DFT results

r2SCAN meta-GGA run on D022 TiAl3 [I4/mmm], at 600 K finished: frequency ω at which the normalized cumulative κL of 100 nm grains reaches 50% = 215 cm⁻¹, frequency ω at which the normalized cumulative κL of 100 nm grains reaches 90% = 301 cm⁻¹
HSE06 with spin–orbit coupling run on YAg3Te3 [R-3], electrons finished: thermoelectric power at 600 K and a carrier density of 1e+18 cm⁻³ = -651 μV K⁻¹, thermoelectric power at 600 K and a carrier density of 1e+19 cm⁻³ = -455 μV K⁻¹, thermoelectric power at 600 K and a carrier density of 1e+20 cm⁻³ = -274 μV K⁻¹, thermoelectric power at 600 K and a carrier density of 1e+21 cm⁻³ = -114 μV K⁻¹
r2SCAN meta-GGA run on SrAs2Se2S2 [P1, No. 1] finished: average volume per atom = 28 Å3/atom
r²SCAN+rVV10 run on Th2P3S [Pmma, No. 51], (001) surface plane finished: work function φ = 4.4 eV
r²SCAN+U run on orthorhombic perovskite NdTiO3, (100) surface plane, terminated by 2 O over Nd (remark: 4f moments left out) finished: magnetization integrated within the sphere around each topmost Ti atom = 0.55 Bohr magnetons
r²SCAN+rVV10 run on Ag3BiTe3 [R-3, No. 148] finished: ⟨V_Bader⟩(Ag) = 21.7 Å3, ⟨V_Bader⟩(Bi) = 25.9 Å3, ⟨V_Bader⟩(Te) = 34.7 Å3
r2SCAN meta-GGA run on Ni5Ge [Cmme] finished: Drude plasma energy ħΩ_p = 2.55 eV, root-mean-square Fermi velocity = 1.67 ×10⁵ m/s, λ × ρ0 = 14.5 ×10⁻¹⁶ Ω m², ωp,min = 1.98 eV, ωp,max = 2.97 eV, product of resistivity and electron mean free path along the most favourable axis = 11.2 ×10⁻¹⁶ Ω m²
r²SCAN with HSE06 band edges run on Nb3Mg gate electrode on alumina (remark: a learned potential made the glass; doubtful) finished: p-type SBH = 4.751 eV